DFT results

formula & space group & theory & result \\
\hline
tetragonal lithium aluminum telluride & I$\bar{4}$2d, #122 & r²SCAN+rVV10 & magnetic moment per formula unit 0.00 μB \\
monoclinic potassium trivanadate & P2$_{1}$/m, #11 & DFT-r2SCAN & magnetic moment 0.00 μB per formula unit \\
hexagonal SrLiAs & P6$_{3}$/mmc, #194 & r²SCAN+rVV10 & total spin moment per formula unit 0.00 μB \\
Sc2PdSb2 & R3m & r²SCAN+rVV10 & total magnetic moment 0.00 μB/formula unit \\